First-principles data

| formula | space group | theory | maximum magnetic moment on an individual atom [Bohr magnetons] | saturation magnetisation μ_0M_s [T] | magnitude of the spin polarization at the Fermi level [%] | energetic preference for ferromagnetism over the lowest-lying alternative ordering [meV per magnetic atom] |
|---|---|---|---|---|---|---|
| AsCrS | Pmn2_1, #31 | PBE | 2.55 | 0.00 | 0.0 | -15 |